First-principles data

r2SCAN+rVV10 shifted to the HSE06 gap predicts that FrTl3Cl4 (Cmmm) has a photon energy at which the direct absorption coefficient reaches 1 μm⁻¹ of 3.79 eV, a calculated onset–gap separation (E_onset − E_gap) of 0.08 eV, a photon energy at which the direct absorption coefficient reaches 10 μm⁻¹ of 4.42 eV, an α at 589 nm (direct transitions only) of 0.00 per μm and a theoretical maximum power conversion efficiency of a 0.5 μm thick solar cell from direct absorption of 0.3 %. r²SCAN gives CrPd₁₄Sn (P4/mmm) a ΔEf of -0.16 eV/atom. rVV10 gives C16H10ZnN4O2 (P-1) (at 3 GPa) (remark: doubtful) an effective mass of electrons of 4.46 mₑ. r²SCAN predicts that CuNbSe₂ (P6₃mc) has a volume-specific absorption cross-section σ_abs/V of a small sphere in H₂O (400–700 nm) of 9.9 μm²/μm³ and a volume-specific absorption cross-section σ_abs/V of a small sphere in H₂O (700–1350 nm) of 1.8 μm²/μm³. r²SCAN gives BiMg₂RhO₆ (R3) a formation energy relative to the convex hull of 63 meV atom⁻¹, a crystal binding energy relative to isolated atoms of 4.57 eV/atom, a D_calc of 6.73 g/cm³ and a spin-orbit-corrected formation energy per atom of -1.710 eV/atom. r²SCAN gives KNaTiS₃ (Cmcm) an electronic band gap at the r2SCAN level without SOC of 1.52 eV. r2SCAN+rVV10 gives TaOBr₃ (C2/m) a volume of 25.8 Å^3/atom. r²SCAN predicts that K₃NaOs₂O₈ (P3̄m1) has a me* (DOS) of 12 mₑ, a CB effective density of states at 300 K of 1e+21 per cm³, a separation between the lowest conduction band and the next one of the same spin of 0.00 eV, a hole effective mass mp* of 13 mₑ, a valence band DOS mass of 12 mₑ and a Nv at 300 K of 1e+21 per cm³. r²SCAN predicts that MnP-type NiSi (Pnma) has a superconducting transition temperature for μ* = 0.10 of 0.00 K and a superconducting transition temperature for μ* = 0.16 of 0.00 K. r2SCAN+rVV10 predicts that C₆H₄F₂O (P2₁2₁2₁) has a shortest H–O bond length of 0.98 angstrom, a shortest C–H bond length of 1.08 angstrom, a shortest C–F bond length of 1.35 angstrom and a shortest C–O bond length of 1.36 angstrom. PET-OMat-S (machine-learned potential) predicts that Sc₂Au₂C (R3̄m) has a G_Hill of 40.91 GPa, a VRH-averaged elastic modulus E of 108.1 GPa, an elastic stiffness c11 of 143.2 GPa, an elastic stiffness c12 of 68.00 GPa, an elastic stiffness c13 of 74.82 GPa and an elastic stiffness c33 of 200.4 GPa. r²SCAN gives Mo₄AlRuN₂ (P6̄m2) (-1% uniaxial strain along [11-20]) a calculated E_gap of 0.00 eV. GGA-PBEsol gives Na₃Mn₂AsO₆ (C2/m) (on the lattice of Na3Mn2SbO6) a highest spin magnetic moment among all atomic sites of 4.365 μB. r²SCAN gives CaPtInSn (Amm2) a zz component of the In electric-field-gradient tensor in its principal axis system of 9.88 ×10²¹ V/m², an EFG asymmetry (In) of 0.34, an In quadrupolar coupling constant CQ (absolute value) of 184 MHz, a highest In NQR frequency of 30.4 MHz, a zz component of the Sn electric-field-gradient tensor in its principal axis system of 8.71 ×10²¹ V/m² and an EFG asymmetry (Sn) of 0.62. r²SCAN predicts that Pb₂Ge₃C (Imm2) (on the lattice of Sn2Ge3C) has a minimum optical phonon frequency ω_min at the Γ point (imaginary modes negative) of 11.91 cm^-1. r²SCAN gives 1T-PtTe₂ (+2% biaxial strain in the (0001) plane, other dimensions held) an avg. NN distance rNN of 2.730 angstrom, a shortest Te–neighbor distance in the first coordination shell of 2.730 angstrom and a distance from Te to its farthest first-shell neighbor of 2.730 angstrom. r²SCAN gives Dy₂Co₂Al (Immm) a plasma frequency ωp of 2.38 eV, a vF,rms of 2.41 ×10⁵ m/s, a bulk resistivity × electron mean free path of 22.7 ×10⁻¹⁶ Ω m², a minimum plasma frequency of 2.24 eV, a maximum plasma energy ħω_p of 2.55 eV and a ρ × λ (best axis) of 20.8 ×10⁻¹⁶ Ω m². DFT-LDA gives Ba₂SSe (P4/mmm) a volume of 32.7 Å^3/atom. r²SCAN gives Zr₂Ti₃Sn₄ (P2₁/c) a second-order elastic constant C44 of 54.8 GPa, a second-order elastic constant C55 of 51.8 GPa, a second-order elastic constant C66 of 68.6 GPa, a second-order elastic constant C15 of 5.2 GPa, a second-order elastic constant C25 of -6.0 GPa and a second-order elastic constant C35 of 1.1 GPa. r2SCAN+U gives a neutral vacant O site (Va_O) in BiMnVO₅ (P1̄) (site 2i at 0.26 1.0 0.05, O-rich) a total moment difference (final − initial) of 0.0 μB. r2SCAN+rVV10 gives C8H22Br2Si3 (C2/c) an E(VB) − E(VB−1) of 0.00 eV. HSE predicts that interstitial Mg in Cs4Mg3H10 (Cmce) (remark: further charges may be stable) has a (+1/+2) thermodynamic transition level above the valence band edge of 2.54 eV, a (+1/+2) thermodynamic transition level below the conduction band edge of 1.73 eV, a (0/+1) thermodynamic transition level above the valence band edge of 2.95 eV and a (0/+1) thermodynamic transition level below the conduction band edge of 1.32 eV. HSE predicts that C on Si's site next to C on Si's site in 3C-SiC (F-43m) (remark: shallow levels aren't counted) has a highest thermodynamically stable charge state of 2 e and a lowest stable net charge of 0 e. r²SCAN gives Zr₃NiIrPtAl₃ (P6̄) a density of states at the Fermi energy including spin-orbit interaction of 0.31 per eV per atom and a binding energy per atom relative to free atoms (SOC included) of 5.80 eV/atom.